{"formula": "NiGdCsO3", "sg": "No. 63", "xc": "r2SCAN+U", "electron density-of-states effective mass [m0]": 7.0, "conduction-band effective DOS at 300 K [per cm³]": 4.6e+20, "gap to the next-higher conduction band in the same spin channel [eV]": 0.00, "effective hole mass [m0]": 5.7, "m*_DOS,h [m0]": 8.4, "VB effective density of states at 300 K [per cm³]": 6.1e+20}
{"formula": "SnZnCu2Te3Se", "sg": "No. 8", "case": "(010) surface plane, top layer CuTe, then CuTe", "xc": "r2SCAN+rVV10", "work function φ [eV]": 5.28}
{"formula": "ScIr3Al2", "sg": "P4/mmm", "xc": "r2SCAN meta-GGA", "unscreened Drude plasma frequency ħω_p [eV]": 4.23, "lowest unscreened intraband plasma energy over electric-field directions [eV]": 3.96, "lowest plasmon excitation energy [eV]": 20.59, "solar absorptance αs (opaque) [%]": 47, "visible light transmission (VLT) through a 10 nm film [%]": 30, "width of the hyperbolic frequency range [eV]": 0.00}
{"formula": "Sc2AsS", "sg": "No. 141", "xc": "r2SCAN meta-GGA", "modulus of elasticity in shear [GPa]": 66, "modulus of elasticity in tension [GPa]": 161}
{"formula": "GaY4S3", "sg": "No. 139", "case": "(100) surface plane", "xc": "r2SCAN meta-GGA", "surface energy per unit area [J/m²]": 0.76}
{"formula": "Ge5Si11", "sg": "No. 1", "case": "(010) surface plane, top layer Ge, then Ge, Si and Si, from the bulk band edges", "xc": "HSE06 hybrid DFT", "surface ionisation energy [eV]": 4.86}
{"formula": "Nb2ScYGe2", "sg": "No. 99", "xc": "PBEsol+DMFT", "largest long-lived d-shell local moment in the paramagnetic state [μB]": 0.117, "max. d-shell μ_inst [μB]": 1.725, "quasiparticle mass enhancement factor m*/mb": 1.036}
{"formula": "ReMo2Se6", "sg": "No. 8", "case": "2D sheet, 1-layer", "xc": "rVV10", "DOS within ~0.2 eV of EF [states/eV per atom]": 0.534}
{"formula": "antiperovskite InPr3N", "sg": "No. 221", "xc": "r2SCAN+rVV10", "Bader partial charge averaged over Pr sites [e]": 1.29, "Bader partial charge averaged over In sites [e]": -1.95, "Bader partial charge averaged over N sites [e]": -1.91}
{"formula": "YMg4Ca5", "sg": "No. 123", "case": "(101) surface plane, film 15.2 angstroms in thickness", "xc": "vdW-DF3-opt1", "remark": "doubtful: it includes the strain energy of another functional's geometry", "surface energy per unit area [J/m²]": 0.76}
{"formula": "SmNaTe2", "sg": "No. 166", "xc": "r2SCAN+rVV10", "remark": "4f levels left out", "band gap pressure coefficient [meV/GPa]": -80.3, "theoretical volumetric deformation potential of the energy gap [eV]": 2.62, "theoretical aV (lowest direct gap) [eV]": 1.15, "bulk modulus of elasticity [GPa]": 32.7}
{"formula": "AlPS4", "sg": "No. 112", "case": "F on the S site", "xc": "HSE06 hybrid DFT", "trap level Et − Ev (+/0) [eV]": 0.81, "trap depth Ec − Et (+/0) [eV]": 2.92, "trap level Et − Ev (0/−) [eV]": 1.90, "trap depth Ec − Et (0/−) [eV]": 1.83}
{"formula": "Ag8Se", "sg": "No. 139", "xc": "r2SCAN meta-GGA", "ε1 at 633 nm": -7.9, "imaginary part of the relative permittivity at 633 nm": 18}
{"formula": "NdSbO4", "sg": "P21/c", "xc": "r2SCAN meta-GGA", "remark": "without LO-TO splitting", "highest-frequency Γ mode without LO–TO splitting [cm-1]": 759}
{"formula": "Al2CaKF9", "sg": "No. 20", "xc": "r2SCAN meta-GGA", "volumetric mass density [g/cc]": 3.07, "energy relative to competing phases [meV/atom]": -7, "energy of cohesion [eV per atom]": 5.25}
{"formula": "Hf3SnO8", "sg": "P2", "case": "interstitial O", "xc": "r2SCAN with HSE06 band edges", "number of unpaired spins in charge state +2": 0.00, "number of unpaired spins in charge state +1": 1, "number of unpaired spins in charge state 0": 0.00, "number of unpaired spins in charge state -2": 0.00}
{"formula": "fcc Pt(111) on top of tetragonal CdAs2(100), coincidence cell 2", "xc": "r2SCAN+rVV10", "minimum interfacial distance [Å]": 2.35, "interface dipole potential step ΔV [eV]": 2.10}
{"formula": "NbRb2SeCl5", "sg": "No. 107", "xc": "r2SCAN meta-GGA", "formation energy per atom [eV per atom]": -1.78}
{"formula": "CaMnO3", "sg": "I4/mcm", "xc": "HSE06 hybrid DFT", "max. abs. magnetic moment per Mn atom (within atomic spheres) [μB]": 2.55, "measured": "CaMnO3 (perovskite, Pnma): ordered moment 2.7 μB (for Mn, 97% of Mn as Mn4+)"}
{"formula": "MnGeP2 chalcopyrite", "xc": "r2SCAN+D3", "remark": "D3 may have made this false", "a [Å]": 5.547, "length of lattice vector c [Å]": 10.511}
{"formula": "Zn15Ir2Y2", "sg": "No. 166", "xc": "r2SCAN meta-GGA", "density of states at the Fermi level with spin-orbit coupling [per eV per atom]": 0.29, "E_coh with spin-orbit coupling [eV per atom]": 2.58}
{"formula": "Sc3Ag4Ge2Si2", "sg": "Immm", "xc": "r2SCAN meta-GGA", "400–700 nm absorption cross section per volume of a sphere in water in the small-particle limit [μm²/μm³]": 12, "700–1350 nm absorption cross section per volume of a sphere in water in the small-particle limit [μm²/μm³]": 4.8}
{"formula": "Tm4Os7Ge6", "sg": "Im-3m", "xc": "r2SCAN meta-GGA", "remark": "4f levels left out", "theoretical band gap [eV]": 0.00}
{"formula": "Ga4V2Ca", "sg": "No. 139", "xc": "r2SCAN meta-GGA", "modulus of elasticity in shear [GPa]": 69.5, "modulus of elasticity in tension [GPa]": 166, "ν": 0.20, "volumetric mass density [g/cc]": 5.94, "bulk modulus of elasticity [GPa]": 90.5, "AU": 0.14}
{"formula": "NaBH4", "sg": "No. 137", "xc": "r2SCAN0", "theoretical band gap [eV]": 8.66}
{"formula": "Pd7V5", "sg": "No. 12", "xc": "r2SCAN meta-GGA", "theoretical band gap [eV]": 0.00}
{"formula": "LiTi(CN2)2", "sg": "Pbcn", "case": "double counting: fixed, bands: r2scan, kelvin: 600", "xc": "r2SCAN+DMFT at 600 K with a fixed double counting", "smaller of the magnetic-ion shares of the valence and conduction band edge states in DMFT, taken as 0 when no gap exists or a wide band sets it [%]": 0.00}
{"formula": "VZn2AcN4", "sg": "No. 121", "xc": "r2SCAN shifted to the HSE06 gap", "refractive index n (λ → ∞)": 2.70, "ion-clamped dielectric constant": 7.31, "RI at 589 nm": 2.91, "double refraction at long wavelengths": 0.048, "refractive-index anisotropy at 589 nm": 0.009, "lowest photon energy with direct absorption coefficient α_dir ≥ 1 μm⁻¹ [eV]": 2.74}
{"formula": "MnSiO3 clinopyroxene", "case": "(110) surface plane", "xc": "r2SCAN+U", "surface ionisation energy [eV]": 6.14}
{"formula": "PtNiSi2", "sg": "No. 11", "case": "(210) surface plane, without spin polarization", "xc": "r2SCAN meta-GGA", "surface energy per unit area [J/m²]": 1.63}
{"formula": "C19H17NS", "sg": "No. 2", "xc": "HSE06 hybrid DFT", "theoretical smallest direct gap [eV]": 4.75, "theoretical SOC-corrected band gap [eV]": 4.74}
{"formula": "pyrochlore Ti2Yb2O7", "xc": "vdW-DF3-opt2", "formation energy per atom [eV per atom]": -3.28}